First-principles data

With r²SCAN, we obtain for CuHfSiAs in P4/nmm an adhesion work on the Zn(0001) surface (r2SCAN meta-GGA) of 1.15 J/m^2, an interfacial energy with Zn(0001) (r2SCAN) of 0.61 J/m^2 and a wetting ratio W_ad/2γ with Zn(0001) (r²SCAN) of 1.473.